{"compound": "2-MnP₄", "space_group": "P-1", "method": "OFR2", "volume of the conventional unit cell (10 atoms) [Å³]": 144.7, "volume per atom [Å³]": 14.47}
{"compound": "LiCa2RuO6", "space_group": "I4/m", "method": "N12", "volume of the conventional unit cell (Z = 2) [Å³]": 217.0}
{"compound": "CeNiB₄", "space_group": "I4/mmm", "method": "r²SCAN+rVV10", "volume of the conventional unit cell [Å³]": 492.0, "number of atoms in the cell": 48}
{"compound": "ScMo(BO₃)₂", "space_group": "R-3", "method": "r2SCAN", "volume of the conventional unit cell (hexagonal axes, Z = 3) [Å³]": 300.9}